Calculated properties

Crystal, Symmetry, Method, Phonon energy ħω below which 50% of the resistivity ρ(77 K) arises [meV]
orthorhombic Ga2Mg5, Ibam, r2SCAN meta-GGA, 12
V7Si, I4/mmm, r2SCAN meta-GGA, 18
orthorhombic Ag2Mg5La, Immm, r2SCAN meta-GGA, 8.4
tetragonal In6PtSr, P4/mmm, r2SCAN meta-GGA, 7.4
orthorhombic CuSi, Immm, r2SCAN meta-GGA, 14
orthorhombic NiCa2Si3, Fmmm, r2SCAN meta-GGA, 19
orthorhombic SnAu, Pnma, PBEsol with spin–orbit coupling, 6.5
tetragonal Os2ErSi2, I4/mmm, r2SCAN meta-GGA, 12